First-principles data

formula; space group; system; experiment; functional; surface ionization energy [eV]
GaCsTe2; C2/c; (001) surface; -; r2SCAN+rVV10; 4.43
Hg2GeTe4; I-42m; (101) surface; -; r2SCAN+rVV10; 5.42
MgBa3Ge2; Ibam; (010) surface, 23.0 Å film; -; HSE12+SOC; 2.22
V2Rb3Br9; P63/mmc; (10-11) surface, top layer Br, then Rb, from the bulk band edges; -; r2SCAN+U+rVV10; 5.81
Ba2YGaTe5; Cmc21; (100) surface, ending in Ba2YGaTe5 over Ba2YGaTe5, from the bulk band edges; -; r2SCAN+rVV10; 4.76
Cd3MgTe4; Amm2; (100) surface, top layer MgCdTe2, then Cd2Te2, from the bulk band edges; -; HSE06; 5.84
Sn2CaSrO6; Pmn21; (010) surface, top layer 2 O, then Ca, from the bulk band edges; -; HSE06; 7.91
indium diiodide; Pnna; (001) surface, 5.5 Å film; -; SG4; 6.01
V3FeZn2O11; P-1; (011) surface; -; r²SCAN; 7.51
molybdenum trioxide; Pna21; (110) surface, top layer a half-occupied layer of O, then a half-occupied layer of O and Mo2O3, from the bulk band edges; MoO3 (Pnma): surface ionisation energy = 9.5 eV; r²SCAN; 8.08
ZrMgN2; I41/amd; (101) surface, top layer MgN, then ZrN, from the bulk band edges; -; r²SCAN; 4.24
Rh2O3(II)-type indium oxide; -; (010) surface, top layer O, then 2 O, from the bulk band edges; In2O3 (Ia-3): surface ionisation energy = 8.15 eV; HSE06; 8.27